Formula	Space group	Theory	Lowest q = 0 optical phonon frequency ν_opt (minus sign if imaginary) [cm⁻¹]	Mean phonon thermal conductivity κph at a temperature of 300 K [W/m-K]	300 K lattice thermal conductivity (LTC) transverse to the c axis [W/m-K]	c-axis lattice thermal conductivity at room temperature [W/m-K]	Tr(κL)/3 at room temperature with zero isotopic mass variance [W/m-K]
CdHg4S5	I-4	DFT-PBEsol	29.03	1.173	1.218	1.082	1.176